Computed values

[r2SCAN] PrV2O6(IO3) in Pbcm, at 600 K: v_median of heat carriers along the axis of largest κ = 1.9 km s⁻¹, κ-weighted median phonon lifetime for transport along the most conductive direction = 0.57 ps
[r2SCAN+rVV10] C20H16Cu2N4O21V8 in P-1: mean net atomic charge of N from Bader analysis = -1.31 e, mean net atomic charge of H from Bader analysis = 0.12 e, mean net atomic charge of Cu from Bader analysis = 1.22 e, mean net atomic charge of V from Bader analysis = 2.24 e, mean net atomic charge of C from Bader analysis = 0.21 e, mean net atomic charge of O from Bader analysis = -1.01 e
[r2SCAN+U] PuInF6 in Fm-3m: magnetization M = 0.62 μ_B/atom
[r2SCAN] RuNb2Zr2 in I4/mmm: DOS at the Fermi level = 0.93 per eV per atom
[r2SCAN] Li6MoN4 in P42/nmc, at 300 K: frequency ω at which the normalized cumulative κ_L of 100 nm grains reaches 50% = 118 cm⁻¹, frequency ω at which the normalized cumulative κ_L of 100 nm grains reaches 90% = 355 cm⁻¹
[r2SCAN+rVV10] AuTeBr8 in P-1: splitting of the top two valence bands = 0.01 eV
[r2SCAN+rVV10] BaSiP2 in I-42d: V_zz at the Ba nucleus = 4.87 ×10²¹ V/m², quadrupole asymmetry parameter for barium = 0.00, abs(C_Q) for Ba = 27.8 MHz, highest-frequency Ba NQR line = 13.9 MHz, V_zz at the Si nucleus = 2.39 ×10²¹ V/m², quadrupole asymmetry parameter for silicon = 0.00
[r2SCAN+rVV10] DyTlP2Se6 in P21: V_zz at the Tl nucleus = 4.90 ×10²¹ V/m², quadrupole asymmetry parameter for thallium = 0.20